Computed values

With Boltzmann equation in r2SCAN, with Ge's mass set to 118.7, we obtain for CdCu$_{2}$GeSeS$_{3}$ (Cm) (temperature: 300, mass of: Ge, mass: 118.7) an off-diagonal share of the phonon thermal conductivity at 300 K from r2SCAN Boltzmann transport with one atomic species assigned a different mass of 2.25 %, a r2SCAN BTE 4ph share of heat-carrying phonon scattering at T = 300 K with mass substitution on one element of 16.2 %, a κ-weighted median phonon MFP at 300 K with mass substitution on one element (Boltzmann transport, r2SCAN meta-GGA) of 148.4 nm, a BTE-calculated LTC along the a axis at 300 K using r2SCAN with one element assigned a different mass of 5.55 W m⁻¹ K⁻¹, a r2SCAN lattice thermal conductivity κ$_{lat}$ in the b direction at 300 K from the Boltzmann transport equation with one element's mass altered of 5.01 W m⁻¹ K⁻¹ and a lattice thermal conductivity along the c axis at 300 K (BTE, r2SCAN, one element's mass modified) of 4.63 W m⁻¹ K⁻¹.